PBE0 predicts that Cl$_{2}$Cs [C2/m] has a cell volume (Z = 4) of 515.9 Å³.
r2SCAN gives Bi4O9 [R-3m] a cell volume (hexagonal axes, Z = 6) of 1219 Å³ and a volume per atom of 15.63 Å³.
PBEsol gives Mg$_{2}$SSe [R3m] a cell volume (hexagonal axes) of 291.3 Å³ and a number of formula units Z of 3.
r²SCAN+rVV10 predicts that C11H9BrN2O2 [P-1] has a cell volume (Z = 2) of 509.5 Å³.
HSE03 predicts that Sc3Cu4 [I4/mmm] has a cell volume of 234.3 Å³ and a number of atoms in the cell of 14.
PET-OMAD-S (machine-learned potential) gives Ga$_{4}$Ir$_{3}$Ru [Im-3m] a cell volume (Z = 2) of 217.7 Å³.
r2SCAN gives AlN$_{3}$Y$_{4}$ [P6$_{3}$/mmc] a cell volume of 279.5 Å³, a number of atoms in the cell of 16 and a volume per atom of 17.47 Å³.
rVV10 gives CoPS3 [C2/m] a cell volume (20 atoms) of 362.4 Å³.
PET-MAD-S 1.6+D3(BJ) (machine-learned potential) predicts that GaIn$_{2}$N$_{7}$Sc$_{4}$ [R3m] has a cell volume (hexagonal axes, Z = 3) of 471.2 Å³ and a volume per atom of 11.22 Å³.
PET-MAD-S 1.6 (machine-learned potential) predicts that GeSi4C5 [P3m1] has a cell volume of 106.7 Å³ and a number of formula units Z of 1.
PET-OMat-S (machine-learned potential) predicts that IO$_{3}$Rb [R3m] has a cell volume (hexagonal axes, 15 atoms) of 296.8 Å³.
LAK predicts that Mg2IrCu3 [R-3m] has a cell volume (hexagonal axes) of 269.2 Å³ and a number of formula units Z of 3.